crystal; symmetry; case; functional; harmonic lattice specific heat at 298 K computed with the PBEsol functional [J/(mol K)]; lab value
monoclinic BeRbP; C2/m, No. 12; -; PBEsol, harmonic, at constant volume; 62.7; -
ullmannite-type IrSbS; -; -; PBEsol, harmonic, at constant volume; 67.8; -
orthorhombic CuLa2KTeS3; Cmcm, No. 63; element: K; PBEsol, harmonic, at constant volume; 189.6; -
monoclinic LaB2N3; Cm, No. 8; -; PBEsol, harmonic, at constant volume; 84.0; -
half-Heusler IrTiSb; -; element: Sb; PBEsol, harmonic, at constant volume; 69.6; -
rhombohedral BiCdSrH; R-3m, No. 166; element: Sr; PBEsol, harmonic, at constant volume; 83.2; -
orthorhombic scandium monogermanide (ScGe); Cmcm, No. 63; element: Ge; PBEsol, harmonic, at constant volume; 46.4; -
tetragonal Zr3Ge2; P4/mbm, No. 127; element: Ge; PBEsol, harmonic, at constant volume; 117.0; -
AlB2; P6/mmm; -; PBEsol, harmonic, at constant volume; 47.7; heat capacity 43.64 J/(mol K) (298.15 K)
CaAl2Ge2; P-3m1; element: Ge; PBEsol, harmonic, at constant volume; 114.5; -
hexagonal GaAuHf; P-6m2, No. 187; element: Au; PBEsol, harmonic, at constant volume; 72.0; -
LaLuCu2; Fm-3m; -; PBEsol, harmonic, at constant volume; 98.0; -